First-principles data

orthorhombic Ba$_2$Ge (Pnma) | r²SCAN+rVV10 | unit cell volume (12 atoms) 456.7 Å³
tetragonal TiZnBi$_2$O$_6$ (I4mm) | HSE06+D3 | volume of the unit cell (20 atoms) 256.4 Å³
Cs2BaSn2Te4 (C2/m) | DFT-PBEsol | volume of the unit cell 733.3 Å³ | number of atoms in the cell 18
rhombohedral Al$_4$GaP$_2$Sb$_3$ (R3m) | DFT (LDA) | conventional cell volume (hexagonal axes) 742.0 Å³ | number of atoms in the cell 30